Calculated properties

We ran r²SCAN+rVV10 on amorphous B41Si40Ti19 oxide (remark: a learned potential made the glass; this method failed its lab check; its conductivities tend to be low) and found that its Allen-Feldman thermal conductivity at room temperature is 0.700 W/mK and its α(300 K) is 0.392 mm²/s.
When Mn(SeO3)2 (#14) is calculated with r²SCAN+U, the shear elastic modulus is 28.8 GPa, the Young's modulus E is 69.9 GPa, the lateral contraction ratio ν is 0.22, the density ρ is 4.07 g/cm^3, the B is 36.3 GPa and the Ranganathan–Ostoja-Starzewski anisotropy index is 4.1.
When AgRuCl4 (#2) is calculated with r²SCAN+rVV10, the net magnetization is 0.0 Bohr magnetons per atom.
We ran hybrid DFT (HSE06) on the neutral Co vacancy (V_Co) (next to 4 Co, 4 Rh and 4 W) in TiWRh3Co3 (#115) (32-atom simulation cell, with respect to the elemental phases) (remark: doubtful: it includes the strain energy of another functional's geometry) and found that its defect formation enthalpy ΔHf is 1.9 eV.